With r²SCAN, we obtain for Y2PdGa12 (P4/nbm) a unit cell volume (Z = 2) of 555.9 Å³. Calculations on Hg4Se3S (Amm2) with MS2 yield a unit cell volume of 478.7 Å³ and a number of formula units Z of 2. Calculations on ordered Cd0.125Zn0.875NiO2 (R-3m) with r²SCAN+U yield a unit cell volume (hexagonal axes) of 927.4 Å³, a number of atoms in the cell of 96 and a volume per atom of 9.660 Å³. With MACE-MPA-0 (machine-learned potential), we obtain for BaLi2O2 (I41/amd) a unit cell volume (Z = 4) of 325.6 Å³. Calculations on Fr6S2IBr (P-6m2) with r²SCAN yield a unit cell volume of 551.9 Å³, a number of formula units Z of 1 and a volume per atom of 55.19 Å³. Calculations on In2MnMgF6 (Fm-3m) with r²SCAN yield a unit cell volume of 571.4 Å³ and a number of atoms in the cell of 40. Calculations on Ag2GeS2Te (Cmc21) with PET-OMat-S (machine-learned potential) yield a unit cell volume (Z = 4) of 620.3 Å³ and a volume per atom of 25.85 Å³. Calculations on FeB2O4 (I-42d) with r²SCAN+U yield a unit cell volume of 786.2 Å³ and a number of formula units Z of 12. With rVV10, we obtain for Cu2VTe2S2 (Cmm2) a unit cell volume (14 atoms) of 343.1 Å³. Calculations on Sr4CdO5 (I4/mmm) with r²SCAN+D4 yield a unit cell volume (20 atoms) of 324.8 Å³. With r²SCAN+rVV10, we obtain for changchengite (BiIrS) a unit cell volume of 233.9 Å³ and a number of formula units Z of 4. Calculations on AgSi2As3 (Cc) with r²SCAN yield a unit cell volume of 533.6 Å³ and a number of formula units Z of 4. With r²SCAN, we obtain for CsRb2Na3Sb2 (R-3m) a unit cell volume (hexagonal axes) of 1048 Å³ and a number of formula units Z of 3. Calculations on Mo3C2 (P63/mmc) with r²SCAN yield a unit cell volume of 121.9 Å³ and a number of atoms in the cell of 10. With PBEsol, we obtain for In3Ga2AsSb4 (Imm2) a unit cell volume of 617.4 Å³ and a number of formula units Z of 2. Calculations on ordered In0.75Ga0.25P0.25As0.75 (P3m1) with PBEsol yield a unit cell volume (8 atoms) of 209.1 Å³.